Simulation summary

Sr2Ag2Au (space group C2/m) by r²SCAN => bulk modulus 38 GPa
hexagonal YbCuSb (space group P63/mmc, #194) by r²SCAN => bulk modulus 63 GPa
PdSe2 (space group Pa-3) by r²SCAN => bulk modulus 91 GPa
MoIn4 (space group Im-3m) by r²SCAN => bulk modulus 78 GPa
hexagonal W3ReC4 (space group P-6m2, #187) by r²SCAN => bulk modulus 414 GPa
Ti4Al3 (space group P6/mmm) by PET-MAD-S 1.6 (machine-learned potential) => bulk modulus 108 GPa
tetragonal Ni4GaAl3 (space group P4/mmm, #123) by r²SCAN => bulk modulus 178 GPa
Fe7Al2 (space group P-3m1) by MEAM (force field) => bulk modulus 150 GPa
tetragonal BaMgAu2Al (space group I-4m2, #119) by r²SCAN => bulk modulus 53 GPa
monoclinic Ga3AsTe2Se (space group Cm, #8) by r2SCAN+rVV10 => bulk modulus 42 GPa
tetragonal CaVPt2Sn (space group I-4m2, #119) by HSE => bulk modulus 124 GPa
orthorhombic ScCuSi (space group Pnma, #62) by r²SCAN => bulk modulus 121 GPa